r2SCAN gives Zr8Ti (space group I4/mmm) an interband part of Im ε(ω) at a photon energy of 0.5 eV of 42, an interband part of Im ε(ω) at a photon energy of 0.75 eV of 35, an interband part of Im ε(ω) at a photon energy of 1 eV of 31, an interband part of Im ε(ω) at a photon energy of 1.25 eV of 31, an interband part of Im ε(ω) at a photon energy of 1.5 eV of 26 and an interband part of Im ε(ω) at a photon energy of 2 eV of 17. r2SCAN predicts that Sr2Ag2Sn3 (space group C2/m) has an interband part of Im ε(ω) at a photon energy of 0.5 eV of 57, an interband part of Im ε(ω) at a photon energy of 0.75 eV of 38, an interband part of Im ε(ω) at a photon energy of 1 eV of 33, an interband part of Im ε(ω) at a photon energy of 1.25 eV of 25, an interband part of Im ε(ω) at a photon energy of 1.5 eV of 21 and an interband part of Im ε(ω) at a photon energy of 2 eV of 16. r2SCAN predicts that ErCoIn5 (space group P4/mmm) has an interband part of Im ε(ω) at a photon energy of 0.5 eV of 38, an interband part of Im ε(ω) at a photon energy of 0.75 eV of 35, an interband part of Im ε(ω) at a photon energy of 1 eV of 29, an interband part of Im ε(ω) at a photon energy of 1.25 eV of 27, an interband part of Im ε(ω) at a photon energy of 1.5 eV of 26 and an interband part of Im ε(ω) at a photon energy of 2 eV of 37. r2SCAN predicts that Cu2PdAlSe4 (space group I-42m) has an interband part of Im ε(ω) at a photon energy of 3 eV of 0.46 and an interband part of Im ε(ω) at a photon energy of 5 eV of 8.0. r2SCAN predicts that Mg8NiIn5 (space group I-4) has an interband part of Im ε(ω) at a photon energy of 3 eV of 6.7 and an interband part of Im ε(ω) at a photon energy of 5 eV of 1.5. r2SCAN gives ZrFe (space group Pm-3m) an interband part of Im ε(ω) at a photon energy of 3 eV of 20 and an interband part of Im ε(ω) at a photon energy of 5 eV of 14. r2SCAN gives Ba5Ga5Ge (space group P-6m2) an interband part of Im ε(ω) at a photon energy of 3 eV of 16 and an interband part of Im ε(ω) at a photon energy of 5 eV of 4.1. r2SCAN predicts that NbRhPt4 (space group C2/m) has an interband part of Im ε(ω) at a photon energy of 0.5 eV of 135, an interband part of Im ε(ω) at a photon energy of 0.75 eV of 86, an interband part of Im ε(ω) at a photon energy of 1 eV of 53, an interband part of Im ε(ω) at a photon energy of 1.25 eV of 42, an interband part of Im ε(ω) at a photon energy of 1.5 eV of 39 and an interband part of Im ε(ω) at a photon energy of 2 eV of 33. r2SCAN predicts that IrZn4 (space group C2/c) has an interband part of Im ε(ω) at a photon energy of 0.5 eV of 42, an interband part of Im ε(ω) at a photon energy of 0.75 eV of 34, an interband part of Im ε(ω) at a photon energy of 1 eV of 32, an interband part of Im ε(ω) at a photon energy of 1.25 eV of 33, an interband part of Im ε(ω) at a photon energy of 1.5 eV of 30 and an interband part of Im ε(ω) at a photon energy of 2 eV of 19. r2SCAN predicts that YZnGa (space group P-6m2) has an interband part of Im ε(ω) at a photon energy of 0.5 eV of 37, an interband part of Im ε(ω) at a photon energy of 0.75 eV of 16, an interband part of Im ε(ω) at a photon energy of 1 eV of 11, an interband part of Im ε(ω) at a photon energy of 1.25 eV of 15, an interband part of Im ε(ω) at a photon energy of 1.5 eV of 28 and an interband part of Im ε(ω) at a photon energy of 2 eV of 11. r2SCAN predicts that Ca2Ni2Ge (space group Fdd2) has an interband part of Im ε(ω) at a photon energy of 0.5 eV of 67, an interband part of Im ε(ω) at a photon energy of 0.75 eV of 53, an interband part of Im ε(ω) at a photon energy of 1 eV of 31, an interband part of Im ε(ω) at a photon energy of 1.25 eV of 23, an interband part of Im ε(ω) at a photon energy of 1.5 eV of 18 and an interband part of Im ε(ω) at a photon energy of 2 eV of 13. r²SCAN+rVV10 gives Ag2AuAsTe4 (space group P2/m) an interband part of Im ε(ω) at a photon energy of 0.5 eV of 24, an interband part of Im ε(ω) at a photon energy of 0.75 eV of 43, an interband part of Im ε(ω) at a photon energy of 1 eV of 45, an interband part of Im ε(ω) at a photon energy of 1.25 eV of 52, an interband part of Im ε(ω) at a photon energy of 1.5 eV of 48 and an interband part of Im ε(ω) at a photon energy of 2 eV of 37. r2SCAN gives Ca3PtIn5 (space group P-62m) an interband part of Im ε(ω) at a photon energy of 0.5 eV of 43, an interband part of Im ε(ω) at a photon energy of 0.75 eV of 27, an interband part of Im ε(ω) at a photon energy of 1 eV of 28, an interband part of Im ε(ω) at a photon energy of 1.25 eV of 36, an interband part of Im ε(ω) at a photon energy of 1.5 eV of 32 and an interband part of Im ε(ω) at a photon energy of 2 eV of 29. r2SCAN gives YO (space group R-3m) an interband part of Im ε(ω) at a photon energy of 0.5 eV of 27, an interband part of Im ε(ω) at a photon energy of 0.75 eV of 14, an interband part of Im ε(ω) at a photon energy of 1 eV of 9.9, an interband part of Im ε(ω) at a photon energy of 1.25 eV of 8.2, an interband part of Im ε(ω) at a photon energy of 1.5 eV of 7.5 and an interband part of Im ε(ω) at a photon energy of 2 eV of 10. r2SCAN gives HfAuAl (space group P-62m) an interband part of Im ε(ω) at a photon energy of 3 eV of 18 and an interband part of Im ε(ω) at a photon energy of 5 eV of 10. r²SCAN+rVV10 gives antiperovskite Sr3SnO (space group Pm-3m) an interband part of Im ε(ω) at a photon energy of 3 eV of 11 and an interband part of Im ε(ω) at a photon energy of 5 eV of 5.7. r²SCAN+rVV10 predicts that La2YP3 (space group I4/mmm) has an interband part of Im ε(ω) at a photon energy of 0.5 eV of 8.3, an interband part of Im ε(ω) at a photon energy of 0.75 eV of 10, an interband part of Im ε(ω) at a photon energy of 1 eV of 9.0, an interband part of Im ε(ω) at a photon energy of 1.25 eV of 8.6, an interband part of Im ε(ω) at a photon energy of 1.5 eV of 8.4 and an interband part of Im ε(ω) at a photon energy of 2 eV of 8.4. r2SCAN predicts that WMoNiRu (space group Pmmm) has an interband part of Im ε(ω) at a photon energy of 3 eV of 28 and an interband part of Im ε(ω) at a photon energy of 5 eV of 15. r2SCAN gives CuPdRhSe4 (space group Imma) an interband part of Im ε(ω) at a photon energy of 0.5 eV of 17, an interband part of Im ε(ω) at a photon energy of 0.75 eV of 14, an interband part of Im ε(ω) at a photon energy of 1 eV of 16, an interband part of Im ε(ω) at a photon energy of 1.25 eV of 22, an interband part of Im ε(ω) at a photon energy of 1.5 eV of 21 and an interband part of Im ε(ω) at a photon energy of 2 eV of 17. r2SCAN predicts that MgZn3Al (space group P21/m) has an interband part of Im ε(ω) at a photon energy of 3 eV of 11 and an interband part of Im ε(ω) at a photon energy of 5 eV of 1.9. r2SCAN gives Hf4CuSi4 (space group C2/m) an interband part of Im ε(ω) at a photon energy of 3 eV of 15 and an interband part of Im ε(ω) at a photon energy of 5 eV of 12. r2SCAN predicts that Y2Sc3S6 (space group C2/m) has an interband part of Im ε(ω) at a photon energy of 0.5 eV of 2.3, an interband part of Im ε(ω) at a photon energy of 0.75 eV of 19, an interband part of Im ε(ω) at a photon energy of 1 eV of 9.7, an interband part of Im ε(ω) at a photon energy of 1.25 eV of 4.2, an interband part of Im ε(ω) at a photon energy of 1.5 eV of 2.3 and an interband part of Im ε(ω) at a photon energy of 2 eV of 1.6. r2SCAN predicts that LaPd2Ag3 (space group P6/mmm) has an interband part of Im ε(ω) at a photon energy of 0.5 eV of 102, an interband part of Im ε(ω) at a photon energy of 0.75 eV of 68, an interband part of Im ε(ω) at a photon energy of 1 eV of 43, an interband part of Im ε(ω) at a photon energy of 1.25 eV of 25, an interband part of Im ε(ω) at a photon energy of 1.5 eV of 15 and an interband part of Im ε(ω) at a photon energy of 2 eV of 10. r2SCAN gives Ca8Pt2Bi (space group C2/m) an interband part of Im ε(ω) at a photon energy of 3 eV of 6.1 and an interband part of Im ε(ω) at a photon energy of 5 eV of 4.4. r2SCAN gives ScCo4Ga3 (space group P4/mmm) an interband part of Im ε(ω) at a photon energy of 0.5 eV of 24, an interband part of Im ε(ω) at a photon energy of 0.75 eV of 23, an interband part of Im ε(ω) at a photon energy of 1 eV of 17, an interband part of Im ε(ω) at a photon energy of 1.25 eV of 19, an interband part of Im ε(ω) at a photon energy of 1.5 eV of 20 and an interband part of Im ε(ω) at a photon energy of 2 eV of 20. r2SCAN predicts that Fe2Rh5Cu (space group I4/mmm) has an interband part of Im ε(ω) at a photon energy of 3 eV of 15 and an interband part of Im ε(ω) at a photon energy of 5 eV of 5.5. r2SCAN gives ZrFe4Zn8 (space group I4/mmm) an interband part of Im ε(ω) at a photon energy of 3 eV of 16 and an interband part of Im ε(ω) at a photon energy of 5 eV of 11. r2SCAN predicts that FeRh3Zn2 (space group P4/mmm) has an interband part of Im ε(ω) at a photon energy of 0.5 eV of 47, an interband part of Im ε(ω) at a photon energy of 0.75 eV of 39, an interband part of Im ε(ω) at a photon energy of 1 eV of 33, an interband part of Im ε(ω) at a photon energy of 1.25 eV of 24, an interband part of Im ε(ω) at a photon energy of 1.5 eV of 25 and an interband part of Im ε(ω) at a photon energy of 2 eV of 23. r2SCAN gives La2Cu4GaSi3 (space group P-4m2) an interband part of Im ε(ω) at a photon energy of 0.5 eV of 59, an interband part of Im ε(ω) at a photon energy of 0.75 eV of 27, an interband part of Im ε(ω) at a photon energy of 1 eV of 18, an interband part of Im ε(ω) at a photon energy of 1.25 eV of 14, an interband part of Im ε(ω) at a photon energy of 1.5 eV of 15 and an interband part of Im ε(ω) at a photon energy of 2 eV of 17. r2SCAN gives Sc2RuZnC (space group P4/mmm) an interband part of Im ε(ω) at a photon energy of 0.5 eV of 9.1, an interband part of Im ε(ω) at a photon energy of 0.75 eV of 18, an interband part of Im ε(ω) at a photon energy of 1 eV of 37, an interband part of Im ε(ω) at a photon energy of 1.25 eV of 28, an interband part of Im ε(ω) at a photon energy of 1.5 eV of 27 and an interband part of Im ε(ω) at a photon energy of 2 eV of 20. r2SCAN gives LaNiSiH (space group P4/nmm) an interband part of Im ε(ω) at a photon energy of 0.5 eV of 17, an interband part of Im ε(ω) at a photon energy of 0.75 eV of 26, an interband part of Im ε(ω) at a photon energy of 1 eV of 12, an interband part of Im ε(ω) at a photon energy of 1.25 eV of 6.2, an interband part of Im ε(ω) at a photon energy of 1.5 eV of 5.5 and an interband part of Im ε(ω) at a photon energy of 2 eV of 17. r2SCAN predicts that YCuAuGa2 (space group P4/nmm) has an interband part of Im ε(ω) at a photon energy of 3 eV of 9.0 and an interband part of Im ε(ω) at a photon energy of 5 eV of 8.3.